{"formula": "AlCd2AgSe4", "sg": "Pmm2", "xc": "r2SCAN meta-GGA", "unit cell volume (Z = 1) [Å³]": 215.7, "volume per atom [Å³]": 26.97}
{"formula": "Rh5Ni2Fe", "sg": "I4/mmm", "xc": "r2SCAN meta-GGA", "unit-cell volume [Å³]": 206.7, "number of formula units Z": 2}
{"formula": "monoclinic zinc diarsenide", "xc": "r2SCAN meta-GGA", "unit cell volume [Å³]": 558.0, "number of atoms in the cell": 24}
{"formula": "Al2TeSe4", "sg": "I4/m", "xc": "GGA-PBEsol", "unit-cell volume (14 atoms) [Å³]": 351.5}
{"formula": "TiAgCuAl", "sg": "P4mm", "xc": "GGA-PBE", "cell volume [Å³]": 61.71, "number of atoms in the cell": 4}
{"formula": "Nb2TaP3", "sg": "P-6m2", "xc": "PET-OMAD-S (machine-learned potential)", "conventional cell volume [Å³]": 93.02, "number of atoms in the cell": 6}
{"formula": "AlInZr2N4", "sg": "Cmmm", "xc": "PET-OMat-S (machine-learned potential)", "cell volume [Å³]": 188.9, "number of formula units Z": 2, "volume per atom [Å³]": 11.81}
{"formula": "AsAlNSb", "sg": "R3m", "xc": "PET-MAD-S 1.6 (machine-learned potential)", "unit-cell volume (hexagonal axes, 12 atoms) [Å³]": 246.8, "volume per atom [Å³]": 20.57}
{"formula": "Zn3Sb2P4", "sg": "P-43m", "xc": "RPBE", "unit cell volume [Å³]": 224.7, "number of atoms in the cell": 9}
{"formula": "ordered AlTe0.5Se0.25S0.25", "sg": "P3m1", "xc": "PET-OMat-S+D3(BJ) (machine-learned potential)", "cell volume [Å³]": 211.9, "number of atoms in the cell": 8}
{"formula": "NaK2RbBr4", "sg": "P2/m", "xc": "rev-vdW-DF2", "unit cell volume [Å³]": 283.1, "number of formula units Z": 1}
{"formula": "Cu2BaSb3", "sg": "I4/mmm", "xc": "r2SCAN+rVV10", "volume of the conventional unit cell [Å³]": 590.6, "number of formula units Z": 4, "volume per atom [Å³]": 24.61}
{"formula": "silver niobium oxide", "sg": "P4mm", "xc": "r2SCAN+rVV10", "conventional cell volume [Å³]": 62.10, "number of formula units Z": 1}
{"formula": "TaThLaO6", "sg": "Cc", "xc": "r2SCAN meta-GGA", "conventional cell volume (Z = 4) [Å³]": 509.4}
{"formula": "RhHg7Cu16Si8Te24S8", "sg": "Cm", "xc": "r2SCAN+rVV10", "conventional cell volume (128 atoms) [Å³]": 3194}
{"formula": "Ag6Au2Mn", "sg": "C2/m", "xc": "r2SCAN+rVV10", "cell volume (18 atoms) [Å³]": 302.8, "volume per atom [Å³]": 16.82}
{"formula": "antifluorite dipotassium sulfide", "xc": "GGA-PBE", "unit-cell volume [Å³]": 414.9, "number of atoms in the cell": 12}
{"formula": "ScNbNi4Al2", "sg": "P-6m2", "xc": "TM", "unit-cell volume [Å³]": 110.0, "number of formula units Z": 1}
{"formula": "Sn14Ga2Dy", "sg": "F-43m", "xc": "r2SCAN meta-GGA", "volume of the conventional unit cell (68 atoms) [Å³]": 2260}
{"formula": "Al2SeS", "sg": "P-6m2", "xc": "r2SCAN+D4", "cell volume [Å³]": 187.2, "number of formula units Z": 2}
{"formula": "OsZrH3", "sg": "Cmcm", "xc": "r2SCAN+rVV10", "unit cell volume (20 atoms) [Å³]": 178.0}
{"formula": "MoSnSe5", "sg": "P1", "xc": "r2SCAN+rVV10", "volume of the conventional unit cell [Å³]": 738.6, "number of formula units Z": 4}
{"formula": "MgYCa", "sg": "P4/nmm", "xc": "r2SCAN meta-GGA", "unit-cell volume [Å³]": 196.0, "number of formula units Z": 2, "volume per atom [Å³]": 32.66}
{"formula": "Mo2WO7", "sg": "P4/mbm", "xc": "r2SCAN+rVV10", "unit cell volume (Z = 2) [Å³]": 246.6}
{"formula": "Ni2CuSn", "sg": "Fm-3m", "xc": "HSE06 hybrid DFT", "unit-cell volume (Z = 4) [Å³]": 208.0}
{"formula": "TeOS", "sg": "P2_1/m", "xc": "HSE06+D3", "unit cell volume (6 atoms) [Å³]": 117.1}
{"formula": "Ca3GeO", "sg": "Imma", "xc": "HSE06 hybrid DFT", "conventional cell volume [Å³]": 420.3, "number of formula units Z": 4, "volume per atom [Å³]": 21.01}
{"formula": "CaRaGe", "sg": "Pnma", "xc": "r2SCAN meta-GGA", "volume of the conventional unit cell [Å³]": 420.7, "number of formula units Z": 4, "volume per atom [Å³]": 35.06}
{"formula": "GaCo5Mn6", "sg": "P3m1", "xc": "r2SCAN meta-GGA", "unit cell volume [Å³]": 143.4, "number of atoms in the cell": 12}
{"formula": "Ga4BN2As3", "sg": "R3m", "xc": "GGA-PBEsol", "unit-cell volume (hexagonal axes, 30 atoms) [Å³]": 503.0, "volume per atom [Å³]": 16.77}
{"formula": "AlCu2Pd", "sg": "F-43m", "xc": "EAM (force field)", "cell volume [Å³]": 222.0, "number of formula units Z": 4}
{"formula": "ordered K0.5Na0.5CuTe", "sg": "C2/m", "xc": "PET-OMAD-S+D3(BJ) (machine-learned potential)", "unit cell volume (12 atoms) [Å³]": 281.0}